Simulation summary

compound; symmetry; theory; result
Co4PdAl5; P4/mmm; PBEsol; "conventional cell volume 118.3 Å³; number of formula units Z 1; volume per atom 11.83 Å³"
La2BiO3; C2/m; r²SCAN; "volume of the conventional unit cell 280.4 Å³; number of atoms in the cell 12"
Ga5O6; P2/m; r²SCAN; volume of the unit cell (Z = 2) 253.9 Å³
Ta6AlSn; Pm-3; r²SCAN; "unit cell volume (Z = 1) 143.9 Å³; volume per atom 17.99 Å³"